Simulation summary

## AlMo8 in I4/mmm
r²SCAN results
volume of the unit cell: 279.1 Å³
number of formula units Z: 2

## Sr2CaWO6 in P21/c
AM05 results
volume of the unit cell (20 atoms): 275.4 Å³
volume per atom: 13.77 Å³

## ReSeTe in P-1
rVV10 results
volume of the unit cell (12 atoms): 292.9 Å³

## Sn5Te6 in R-3m
HSE06 results
volume of the unit cell (hexagonal axes): 1068 Å³
number of formula units Z: 3